| compound | symmetry | case | functional | remark | result |
|---|---|---|---|---|---|
| Zn3Ca3Te2O12 | Ia-3d | Sb_Te center | HSE06 | further charges may be stable | transition level above valence band (+1/0) 0.37 eV; transition level below conduction band (+1/0) 3.86 eV; transition level above valence band (0/-1) 0.78 eV; transition level below conduction band (0/-1) 3.45 eV |
| BeIr2Mg2 | P4/mbm | - | r²SCAN | - | volume 15.1 Å³ per atom |
| V2HfCN2 | I4mm | - | MACE-MPA-0 (machine-learned potential) | - | volume 10.1 Å³ per atom |
| SrMg2Sb0.476As1.524 | P-3m1 | statistically disordered mixed crystal | r2SCAN+rVV10 | - | mixing energy 14.0 meV/atom; interaction parameter 0.193 eV per shared site; density 3.94 g/cm³; volume above Vegard's law 0.1 % |
| chalcopyrite-type NaPN2 | - | - | diffusion Monte Carlo on cohesion (with LDA's fixed nodes) | - | cohesive energy by diffusion Monte Carlo 4.32 eV per atom |
| beta-lithium sodium sulfate | P31c | - | r²SCAN | - | field gradient Vzz (Na) 0.68 ×10²¹ V/m²; field gradient's asymmetry (Na) 0.83; quadrupole coupling size (Na) 1.71 MHz; highest NQR line (Na) 0.946 MHz; field gradient Vzz (Li) 0.117 ×10²¹ V/m²; field gradient's asymmetry (Li) 0.91 |
| NbLi5O5 | C2/m | - | r2SCAN+D3(BJ)-ATM | - | volume 9.5 Å³ per atom |
| Al4Zn4Mg3Cu5LiSe16 | P1 | - | r²SCAN | - | calculated band gap 1.26 eV |
| Ta(110)–1L-WSi2N4 interface | - | - | r2SCAN+rVV10 | - | unrelaxed work of separation 0.360 J/m²; spacing 3.661 Å; work function of the contact 4.951 eV; change of vacuum level on adding the sheet -0.835 eV |
| AlInO3 | R3c | (0001) in-plane biaxial strain of -1.5%, no out-of-plane cell relaxation | evGW@r2SCAN | - | calculated band gap 5.15 eV |
| CaMg9Ga3 | C2/m | - | r²SCAN | - | unscreened plasma energy of free electrons 5.25 eV; least unscreened plasma energy over polarisations 4.59 eV; lowest plasmon 11.76 eV; plasmonic quality −ε1/ε2 at 633 nm 1.2; sunlight absorbed by an opaque piece 20 %; daylight through a 10 nm film 19 % |
| palladium phosphide sulfide | Pbcn | - | r2SCAN+rVV10 | - | mean Bader charge (Pd) 0.18 e; mean Bader charge (P) 0.39 e; mean Bader charge (S) -0.57 e |
| CsK2HoP2O8 | P-3m1 | v_O center, Wyckoff position 2d (1/3, 2/3, 0.92) | r2SCAN with HSE06 band edges | further charges may be stable | zero phonon line (electron capture at charge +1) 4.28 eV |
| Zn4CdTe4Se | Imm2 | Te 3d5/2 core electrons | HSE06 | - | binding energy from the valence band top 569.05 eV |
| SnZrTiS6 | R3 | - | rev-vdW-DF2 | doubtful: the gap is so narrow that the bands may be inverted | hole mass (harmonic mean over directions) 0.649 m_e |
| beta-ThNa2F6 | - | - | r²SCAN | - | energy above hull 0.0 meV/atom; cohesive energy 5.32 eV/atom; density 5.54 g/cm³; formation energy with spin-orbit coupling -3.836 eV/atom |